According to r²SCAN+U, LaCuO3 (R-3c) has a total magnetic moment of 0.00 μB per formula unit.

At the r²SCAN level, NaFe2Pd6 (C2/m) shows a total magnetic moment of 8.03 μB per formula unit.